Calculated properties

With r2SCAN+rVV10, we obtain for (OF2)(PF5) [Pmn2_1, orthorhombic] a unit cell volume (Z = 2) of 238.3 Å³ and a volume per atom of 13.24 Å³.
With GGA-PBE, we obtain for DyPt2Sb [Pnma, orthorhombic] a conventional cell volume (Z = 4) of 333.6 Å³ and a volume per atom of 20.85 Å³.
With r2SCAN+U, we obtain for AgCoF5 [C2/c, monoclinic] a conventional cell volume of 381.9 Å³ and a number of atoms in the cell of 28.
With r²SCAN, we obtain for RuCu3Si3 [P1, triclinic] a cell volume of 994.8 Å³ and a number of atoms in the cell of 77.
Calculations on Nd2CuO4 [I4/mmm] with SevenNet-0 (machine-learned potential) yield a conventional cell volume of 194.9 Å³, a number of atoms in the cell of 14 and a volume per atom of 13.92 Å³.
With r2SCAN+rVV10, we obtain for CaCo2Si2 [I4/mmm, tetragonal] a volume of the conventional unit cell of 146.5 Å³ and a number of atoms in the cell of 10.
With PET-MAD-S 1.6 (machine-learned potential), we obtain for Ge2SSe [R-3m, rhombohedral] a conventional cell volume (hexagonal axes) of 253.8 Å³ and a number of formula units Z of 3.
With GGA-PBEsol, we obtain for NbMo2O8 [C2/m, monoclinic] a unit cell volume of 355.9 Å³ and a number of atoms in the cell of 22.
Calculations on Cs2CrI4 [I4/mmm] with r2SCAN+U+rVV10 yield a unit cell volume of 613.5 Å³ and a number of atoms in the cell of 14.
Calculations on MgNi2Si2 [I4/mmm, tetragonal] with GGA-PBEsol yield a conventional cell volume of 137.8 Å³, a number of formula units Z of 2 and a volume per atom of 13.78 Å³.
With r2SCAN+rVV10, we obtain for VReO6 [Pc, monoclinic] a unit cell volume (16 atoms) of 195.4 Å³ and a volume per atom of 12.21 Å³.
With r²SCAN, we obtain for Ir3Al [I4/mcm, tetragonal] a cell volume V of 225.4 Å³, a number of atoms in the cell of 16 and a volume per atom of 14.08 Å³.
Calculations on Ti4Au5C3 [P6_3/mmc, hexagonal] with r²SCAN yield a conventional cell volume (Z = 2) of 336.0 Å³ and a volume per atom of 14.00 Å³.
With r2SCAN+U+rVV10, we obtain for Rb2NiBr2Cl2 [Cmmm, orthorhombic] a volume of the unit cell (14 atoms) of 473.5 Å³.
With r²SCAN, we obtain for Zr5NiPb3 [P6_3/mcm, hexagonal] a unit cell volume of 391.7 Å³ and a number of atoms in the cell of 18.
With rev-vdW-DF2, we obtain for CuNbS3 [P21/m] a cell volume of 165.6 Å³ and a number of atoms in the cell of 10.